Calculated properties

r²SCAN predicts that Li4Ba3As4 (space group Immm) has a rms displacement along one axis at 0 K (Li) of 0.097 Å, a rms displacement along one axis at 0 K (Ba) of 0.041 Å and a rms displacement along one axis at 0 K (As) of 0.046 Å. r²SCAN gives YFe6Ga6 (space group Immm) a rms displacement along one axis at 0 K (Y) of 0.038 Å, a rms displacement along one axis at 0 K (Fe) of 0.039 Å and a rms displacement along one axis at 0 K (Ga) of 0.042 Å. r²SCAN+rVV10 predicts that CsHoZnSe3 (space group Cmcm) has a rms displacement along one axis at 0 K (Cs) of 0.049 Å, a rms displacement along one axis at 0 K (Ho) of 0.036 Å, a rms displacement along one axis at 0 K (Zn) of 0.049 Å and a rms displacement along one axis at 0 K (Se) of 0.043 Å. r²SCAN predicts that hafnium tin carbide MAX phase has a rms displacement along one axis at 0 K (Hf) of 0.027 Å, a rms displacement along one axis at 0 K (Sn) of 0.037 Å and a rms displacement along one axis at 0 K (C) of 0.052 Å. r²SCAN gives HoNbO4 (space group C2/c) a rms displacement along one axis at 0 K (Ho) of 0.030 Å, a rms displacement along one axis at 0 K (Nb) of 0.032 Å and a rms displacement along one axis at 0 K (O) of 0.055 Å. r²SCAN predicts that Al2SnO4F2 (space group Pnma) has a rms displacement along one axis at 0 K (Al) of 0.043 Å, a rms displacement along one axis at 0 K (Sn) of 0.031 Å, a rms displacement along one axis at 0 K (O) of 0.052 Å and a rms displacement along one axis at 0 K (F) of 0.059 Å. r²SCAN+U gives NaCrSi2O6 (space group C2/c) a rms displacement along one axis at 0 K (Na) of 0.063 Å, a rms displacement along one axis at 0 K (Cr) of 0.035 Å, a rms displacement along one axis at 0 K (Si) of 0.039 Å and a rms displacement along one axis at 0 K (O) of 0.054 Å. r²SCAN predicts that Gd3NiAlS7 (space group P63) has a rms displacement along one axis at 0 K (Gd) of 0.036 Å, a rms displacement along one axis at 0 K (Ni) of 0.046 Å, a rms displacement along one axis at 0 K (Al) of 0.050 Å and a rms displacement along one axis at 0 K (S) of 0.051 Å. r²SCAN gives Cu3VTe3Se (space group R3m) a rms displacement along one axis at 0 K (Cu) of 0.049 Å, a rms displacement along one axis at 0 K (V) of 0.041 Å, a rms displacement along one axis at 0 K (Te) of 0.039 Å and a rms displacement along one axis at 0 K (Se) of 0.043 Å. r²SCAN+U predicts that BaV4O9 (space group P2/c) has a rms displacement along one axis at 0 K (Ba) of 0.042 Å, a rms displacement along one axis at 0 K (V) of 0.038 Å and a rms displacement along one axis at 0 K (O) of 0.057 Å. r²SCAN+U predicts that sodium manganese pyrophosphate (Na2MnP2O7) (space group P-1) has a rms displacement along one axis at 0 K (Na) of 0.076 Å, a rms displacement along one axis at 0 K (Mn) of 0.045 Å, a rms displacement along one axis at 0 K (P) of 0.043 Å and a rms displacement along one axis at 0 K (O) of 0.065 Å. r²SCAN predicts that ilmenite-type MgSnO3 (space group R-3) has a rms displacement along one axis at 0 K (Mg) of 0.050 Å, a rms displacement along one axis at 0 K (Sn) of 0.030 Å and a rms displacement along one axis at 0 K (O) of 0.052 Å. r²SCAN gives MgSnP2 (space group I-42d) a rms displacement along one axis at 0 K (Mg) of 0.060 Å, a rms displacement along one axis at 0 K (Sn) of 0.039 Å and a rms displacement along one axis at 0 K (P) of 0.051 Å. r²SCAN gives half-Heusler HfCoBi a rms displacement along one axis at 0 K (Hf) of 0.029 Å, a rms displacement along one axis at 0 K (Co) of 0.038 Å and a rms displacement along one axis at 0 K (Bi) of 0.028 Å. r²SCAN+rVV10 predicts that Ba2MgSbAs (space group Cmc21) has a rms displacement along one axis at 0 K (Ba) of 0.043 Å, a rms displacement along one axis at 0 K (Mg) of 0.063 Å, a rms displacement along one axis at 0 K (Sb) of 0.042 Å and a rms displacement along one axis at 0 K (As) of 0.046 Å. r²SCAN gives holmium pentaphosphide (HoP5) (space group P21/m) a rms displacement along one axis at 0 K (Ho) of 0.034 Å and a rms displacement along one axis at 0 K (P) of 0.049 Å.